Calculations on the Zn-Ga-Al compound ZnGa8Al2 (C2/m) with r²SCAN yield an elastic constant C46 of 6.2 GPa.

Calculations on the Sm-Tl compound SmTl (Pm-3m) with r²SCAN yield an elastic constant C11 of 70.1 GPa, an elastic constant C12 of 55.1 GPa and an elastic constant C44 of 34.8 GPa.

Calculations on LaPdSi2 (lanthanum palladium silicide) (Cmcm) with r²SCAN yield an elastic constant C11 of 169 GPa, an elastic constant C12 of 85.1 GPa, an elastic constant C13 of 64.7 GPa, an elastic constant C22 of 181 GPa, an elastic constant C23 of 86.8 GPa and an elastic constant C33 of 178 GPa.

With r²SCAN+U, we obtain for Cs2UCl6 (P-3m1) an elastic constant C11 of 27.0 GPa, an elastic constant C12 of 10.0 GPa, an elastic constant C13 of 7.9 GPa, an elastic constant C33 of 21.8 GPa, an elastic constant C44 of 5.6 GPa and an elastic constant C14 of -0.4 GPa.

Calculations on Ag3Al5 (C2/m) with r²SCAN yield an elastic constant C11 of 163 GPa, an elastic constant C12 of 64.7 GPa, an elastic constant C13 of 71.0 GPa, an elastic constant C22 of 135 GPa, an elastic constant C23 of 86.5 GPa and an elastic constant C33 of 144 GPa.

Calculations on ZnGa2Te2S2 (P1) with r²SCAN+rVV10 yield an elastic constant C11 of 60.1 GPa, an elastic constant C12 of 31.5 GPa, an elastic constant C13 of 36.5 GPa, an elastic constant C22 of 67.7 GPa, an elastic constant C23 of 35.6 GPa and an elastic constant C33 of 73.1 GPa.

Calculations on the Ba-Ag-Zn compound BaAg9Zn3 (C2/m) with r²SCAN yield an elastic constant C46 of 0.3 GPa.

Calculations on CaMo2O7 (P21) with r²SCAN yield an elastic constant C46 of 1.6 GPa.